Crystal; Symmetry; Functional; Result
FeGeOSe; P212121; r2SCAN; "NN Ge–O separation 1.83 Å; NN Fe–O separation 1.93 Å; NN Ge–Se separation 2.56 Å"
Ti10Sn3Bi3; P-62m, no. 189; r2SCAN; "Ti–Ti nearest-neighbor distance 2.63 Å; NN Ti–Sn separation 2.73 Å; NN Ti–Bi separation 2.83 Å"
Zr6InBi; Amm2; r2SCAN; "Zr–Zr nearest-neighbor distance 2.97 Å; NN Zr–Bi separation 3.05 Å; NN Zr–In separation 3.05 Å"
La2GaSb4; P-4m2, no. 115; r²SCAN+rVV10; "NN Ga–Sb separation 2.71 Å; Sb–Sb nearest-neighbor distance 3.12 Å; NN La–Sb separation 3.32 Å"
Ag5(PO4)Te; P4/nmm, no. 129; r2SCAN; "NN P–O separation 1.55 Å; NN Ag–O separation 2.37 Å; NN Ag–Te separation 2.70 Å"
CaYPdPt; F-43m, no. 216; r2SCAN; "NN Ca–Pt separation 3.01 Å; NN Y–Pd separation 3.01 Å"
CsAcTe4; P4/nbm, no. 125; r²SCAN+rVV10; "Te–Te nearest-neighbor distance 2.79 Å; NN Ac–Te separation 3.42 Å; NN Cs–Te separation 3.93 Å"
Fe5Nb(PO4)6; P1, no. 1; r²SCAN+U; "NN P–O separation 1.50 Å; NN Fe–O separation 1.91 Å; NN Nb–O separation 1.91 Å"
Zr2AuZn; Amm2, no. 38; r2SCAN; "NN Au–Zn separation 2.65 Å; NN Zr–Zn separation 2.83 Å"
Na2DyHoTe4; P2/m, no. 10; r²SCAN+rVV10; "NN Ho–Te separation 3.06 Å; NN Dy–Te separation 3.07 Å; NN Na–Te separation 3.20 Å"
Sc2TiCo2; Immm, no. 71; r2SCAN; "Co–Co nearest-neighbor distance 2.29 Å; NN Ti–Co separation 2.39 Å; NN Sc–Co separation 2.77 Å"
HfAu6Zn5; P2/m, no. 10; r2SCAN; "NN Au–Zn separation 2.69 Å; NN Hf–Au separation 2.82 Å"
KLi3Pa2S6; C2/m, no. 12; r2SCAN; "NN Li–S separation 2.42 Å; NN Pa–S separation 2.59 Å; NN K–S separation 3.22 Å"
P4S7; P2_1/c, no. 14; r²SCAN+rVV10; NN P–S separation 1.93 Å
Ca2VO3(AsO4); Cm, no. 8; r2SCAN; "NN As–O separation 1.67 Å; NN V–O separation 1.69 Å; NN Ca–O separation 2.33 Å"
C6H6BrCuNO4; P21/c; r²SCAN+rVV10; "NN H–O separation 0.98 Å; NN H–C separation 1.08 Å; NN C–O separation 1.24 Å; NN N–O separation 1.32 Å; NN N–C separation 1.35 Å; NN Cu–O separation 1.93 Å"